Calculated properties

[r2SCAN] cubic MoNi4Rh (F-43m): mean Bader basin volume (Mo) = 13.5 Å³, mean Bader basin volume (Ni) = 10.3 Å³, mean Bader basin volume (Rh) = 15.3 Å³
[r2SCAN+rVV10] rhombohedral Zr2BBr2 (R-3m): permittivity at 633 nm (ε1) = 3.1, permittivity at 633 nm (ε2) = 4.5
[r2SCAN] tetragonal Sc5Pd4Ga (P4/mmm): interband ε2 (3 eV) = 6.1, interband ε2 (5 eV) = 13
[r2SCAN] ErWB4 (Pbam): electron density of states mass = 1.7 m_e, effective density of conduction states at 300 K = 5.4e+19 per cm³, distance to the next conduction band = 0.06 eV, hole mass = 0.36 m_e, hole density of states mass = 1.1 m_e, effective density of valence states at 300 K = 2.7e+19 per cm³
[HSE06] triclinic K3Na2LiAsP17 (P1): calculated least direct gap = 2.46 eV, density = 2.02 g/cm³, energy above competing phases = 22 meV/atom
[r2SCAN] orthorhombic YFeIr (Imma): mean interband ε2 from 800 to 2500 nm = 37
[r2SCAN] tetragonal Ca4PdAg (P4/mcc): quadrupole coupling size (Pd) = 110 MHz, highest NQR line (Pd) = 33.1 MHz
[r2SCAN] tetragonal NdCrAsO (P4/nmm): largest spin moment within a sphere without 4f moments = 3.04 μB
[r2SCAN] orthorhombic Ba4Cu3Ag (Pmm2): width of hyperbolic range = 0.00 eV, mean interband ε2 from 800 to 2500 nm = 27
[r2SCAN+rVV10 with HSE06 band edges] monoclinic Ag3SbSe2S2 (C2), Sr on the Ag site, Wyckoff position 2a (0, 0, 0) (remark: further charges may be stable): transition level above valence band (+1/0) = 1.06 eV, transition level below conduction band (+1/0) = 0.02 eV
[HSE06] alpha-Sr3(PO4)2 (R-3m), O vacancy, site 18h at 0.16 0.84 0.57 (remark: further charges may be stable): transition level above valence band (+2/0) = 3.24 eV, transition level below conduction band (+2/0) = 4.20 eV
[r2SCAN+rVV10] rhombohedral BaPb4Cl10 (R-3m): hole mass (in the ab plane) = 1.6 m_e
[r2SCAN] monoclinic Ti4Rh3Pt2 (C2/m): colour CIELAB (L*) = 79, colour CIELAB (a*) = 0.00, colour CIELAB (b*) = 0.00, colour CIELAB (C*) = 0.00
[r2SCAN] orthorhombic ThMnCo4 (Cmmm), (100) face: work function = 3.8 eV
[r2SCAN+rVV10] Fm-3m ScS(100) on I4/mmm In(001): work of separation = 0.892 J/m², shortest distance across = 3.03 Å, contact potential = -1.22 eV
[r2SCAN] tetragonal Li2PtIn8 (P4/mmm): density = 7.50 g/cm³, energy above competing phases = 16 meV/atom, cohesive energy = 2.85 eV/atom, states at Fermi level = 0.30 per eV per atom
[r2SCAN+rVV10] triclinic C11H14N4O5 (P-1): hole mass (at 3° from b) = 3.8 m_e, hole mass (at 5° from the normal to the ab plane) = 12 m_e, hole mass (at 11° from the normal to the bc plane) = 24 m_e
[r2SCAN] hexagonal lanthanum dialuminide (P6/mmm): mean Bader basin volume (La) = 25.2 Å³, mean Bader basin volume (Al) = 26.0 Å³
[r2SCAN+U] LuTiO3 perovskite: rms displacement at 298 K (O, a) = 0.077 Å, rms displacement at 298 K (O, b) = 0.085 Å, rms displacement at 298 K (O, c) = 0.077 Å
[r2SCAN] orthorhombic thallium cadmium trichloride (Pnma): r2SCAN gap without the coupling = 3.54 eV
[HSE06] Al2SiO5 (Pnnm), interstitial Al (remark: further charges may be stable): transition level above valence band (+3/+2) = 2.32 eV, transition level below conduction band (+3/+2) = 4.51 eV, transition level above valence band (+2/+1) = 3.37 eV, transition level below conduction band (+2/+1) = 3.45 eV
[r2SCAN] orthorhombic SrLaCuS3 (Pnma): isochoric specific heat at 298 K = 0.363 J/(g K)
[r2SCAN] tetragonal LiNi4Al3 (P4/mmm): states at the Fermi level = 0.40 per eV per atom
[HSE06] trigonal Cs2LiIrBr6 (P-3m1): calculated least direct gap = 3.06 eV, calculated band gap with spin-orbit coupling = 2.92 eV, calculated least direct gap with spin-orbit coupling = 2.92 eV